* barium iron niobate (Fm3̄m), pair: Fe Nb: a learned potential ML-potential energy change for the most favourable interchange of two atoms (ML-relaxed cells, not DFT-relaxed) 0.32 eV, ΔE of the lowest-energy other atomic arrangement vs. the reference crystal by machine-learning force field (minimal cells, or any cell if clearly more stable than the reference, MLFF-relaxed and not DFT-relaxed) 0.0 meV atom⁻¹
* IrLi (R3m), pair: Ir Li: a learned potential ML-potential energy change for the most favourable interchange of two atoms (ML-relaxed cells, not DFT-relaxed) 1.44 eV, ΔE of the lowest-energy other atomic arrangement vs. the reference crystal by machine-learning force field (minimal cells, or any cell if clearly more stable than the reference, MLFF-relaxed and not DFT-relaxed) 218 meV atom⁻¹